First-principles data

Compound  Symmetry  Case  Functional  Mean initial-state EB(V 2p3/2) [eV]  Span of 2p3/2 core-level energies over all vanadium sites without final-state effects [eV]
Al3VO6  R3  element: V  r2SCAN, initial state alone  512.17  0.00